Calculated properties

ordered Mg1.5Zn0.5OS [Pmm2] by LDA (remark: doubtful: the cell and its end members may not have kept one structure) -> energy of mixing from Mg2OS and Zn2OS in the Pmmn structure -34.70 meV/atom